First-principles data

Fe4MnSiB2 (No. 140) / r2SCAN meta-GGA / rms atomic displacement of manganese per Cartesian direction at 298 K 0.055 Å / rms atomic displacement of iron per Cartesian direction at 298 K 0.062 Å / rms atomic displacement of silicon per Cartesian direction at 298 K 0.060 Å / rms atomic displacement of boron per Cartesian direction at 298 K 0.068 Å
Cu2MgSnS4 (I-42m) / r2SCAN meta-GGA / rms atomic displacement of copper per Cartesian direction at 298 K 0.133 Å / rms atomic displacement of magnesium per Cartesian direction at 298 K 0.113 Å / rms atomic displacement of tin per Cartesian direction at 298 K 0.096 Å / rms atomic displacement of sulfur per Cartesian direction at 298 K 0.102 Å
vacancy-ordered double perovskite WCs2Cl6 / r2SCAN+U+rVV10 / rms atomic displacement of cesium per Cartesian direction at 298 K 0.159 Å / rms atomic displacement of tungsten per Cartesian direction at 298 K 0.132 Å / rms atomic displacement of chlorine per Cartesian direction at 298 K 0.158 Å
PrLiO2 (No. 14) / r2SCAN meta-GGA / rms atomic displacement of lithium per Cartesian direction at 298 K 0.119 Å / rms atomic displacement of praseodymium per Cartesian direction at 298 K 0.065 Å / rms atomic displacement of oxygen per Cartesian direction at 298 K 0.080 Å
Cr2Cs3Cl9 (No. 194) / r2SCAN+U+rVV10 / rms atomic displacement of cesium per Cartesian direction at 298 K 0.152 Å / rms atomic displacement of chromium per Cartesian direction at 298 K 0.123 Å / rms atomic displacement of chlorine per Cartesian direction at 298 K 0.144 Å
PtSbS (No. 198) / r2SCAN meta-GGA / rms atomic displacement of platinum per Cartesian direction at 298 K 0.084 Å / rms atomic displacement of antimony per Cartesian direction at 298 K 0.082 Å / rms atomic displacement of sulfur per Cartesian direction at 298 K 0.092 Å
Pd3K2S4 (No. 70) / r2SCAN meta-GGA / rms atomic displacement of potassium per Cartesian direction at 298 K 0.196 Å / rms atomic displacement of palladium per Cartesian direction at 298 K 0.132 Å / rms atomic displacement of sulfur per Cartesian direction at 298 K 0.143 Å
La2CoGeO6 (P21/c) / r2SCAN+U / rms atomic displacement of lanthanum per Cartesian direction at 298 K 0.071 Å / rms atomic displacement of cobalt per Cartesian direction at 298 K 0.065 Å / rms atomic displacement of germanium per Cartesian direction at 298 K 0.056 Å / rms atomic displacement of oxygen per Cartesian direction at 298 K 0.083 Å
VZrO4F (No. 12) / r2SCAN meta-GGA / rms atomic displacement of zirconium per Cartesian direction at 298 K 0.071 Å / rms atomic displacement of vanadium per Cartesian direction at 298 K 0.069 Å / rms atomic displacement of oxygen per Cartesian direction at 298 K 0.105 Å / rms atomic displacement of fluorine per Cartesian direction at 298 K 0.119 Å